Calculated properties

We ran rev-vdW-DF2+SOC on the Pt-Ni compound Pt2Ni3 [I4/mmm] (on the lattice of Pt2Ag3) and found that its net spin moment is 0.57 Bohr magnetons per atom.
When the Ca-Zn-Ga-Al compound CaZn2GaAl [Imm2] is calculated with MACE-MPA-0 (machine-learned potential), the lowest ω_opt(Γ) (< 0 if imaginary) is 84.68 cm^-1.
When the (100) surface of Ba-Zn-In compound BaZnIn3 [I4mm] (4.7 Å film) is calculated with HSE06, the WF is 3.61 eV.
We ran r2SCAN+rVV10 on cesium lanthanum actinium sulfide (Cs4LaAc3S8) [R-3m] and found that its E_form is -2.19 eV/atom.